Computed values

When Cs8Co2S5Cl3 (space group Cm) is calculated with r2SCAN+rVV10, the atomic volume is 35.4 A^3/atom.